| Formula | Space group | Method | Lowest q = 0 optical phonon frequency ν_opt (minus sign if imaginary) [cm⁻¹] |
|---|---|---|---|
| MnS2 | Pa-3 | r2SCAN meta-GGA | 188.0 |